| formula | symmetry | system | method | remark | result |
|---|---|---|---|---|---|
| Mn2Ga2Se5 | - | two-dimensional (2D) nanosheet, two layers, turned 180°, Se over a deeper Se | HSE06 | doubtful | electron affinity χ 4.05 eV |
| TcCl2F2 | Immm | - | r2SCAN+rVV10 | - | largest sphere-integrated spin magnetic moment 1.31 Bohr magnetons |
| NiSn2Te3 | #194 | - | r2SCAN+rVV10 | - | average volume per atom 29.8 Å³ per atom |
| BaMgZn4Al2 | #166 | - | r2SCAN | - | bandwidth of hyperbolic dispersion 0.00 eV; average interband ε₂ between 800 and 2500 nm 39 |
| CsTlZrF6 | #149 | - | r2SCAN | - | n(Zr 4d) per atom summed over filled states 1.5; centroid of the occupied Zr 4d PDOS (E_VBM = 0) -3.30 eV; n(F 2p) per atom summed over filled states 5.6; centroid of the occupied F 2p PDOS (E_VBM = 0) -2.25 eV |
| Ga7Te10 | R32 | Sb on Te's site | the study of a defect (r2SCAN+rVV10, along one configuration coordinate) | - | full width at half maximum of the defect emission at 300 K 0.24 eV; defect electron-phonon coupling strength (Huang-Rhys S) 12.1 |
| Ta2Pt9Ag | P4/mmm | - | r2SCAN | - | K_0 251 GPa |
| niobium triselenide | #11 | - | PBE+D3, Reuss's bound, as under hydrostatic pressure | - | K_0 48 GPa |
| lanthanum yttrium sulfide | #62 | at 300 K | r2SCAN | - | cubic force at classical thermal amplitudes (% of harmonic) 15; percentage contribution of four-phonon processes to the scattering of heat-carrying phonons 5; percentage contribution of tunneling to thermal conductivity 8 |
| AlP0.6875As0.3125/AlP0.375As0.625, strained to GaAs (110) | - | - | HSE06+SOC | - | CBO (AlP0.375As0.625 − AlP0.6875As0.3125) 0.0891 eV; VBO (AlP0.6875As0.3125 − AlP0.375As0.625) -0.0887 eV; calculated band gap E_g of AlP0.6875As0.3125 1.99 eV; calculated band gap E_g of AlP0.375As0.625 1.99 eV |
| Nb2CoPd9 | #139 | double counting: fixed, bands: r2scan, kelvin: 600 | r2SCAN+DMFT at 600 K with a fixed double counting | - | magnetic-ion character at the poorer band edge in DMFT, set to 0 if gapless or if a wide band determines the gap 0.00 % |
| Ni5CuGa4 | P4/mmm | - | r2SCAN | - | zz component of the Cu electric-field-gradient tensor in its principal axis system 1.31 ×10²¹ V/m²; η_Q(Cu) 0.00; abs(C_Q) for Cu 6.96 MHz; highest Cu NQR frequency 3.48 MHz |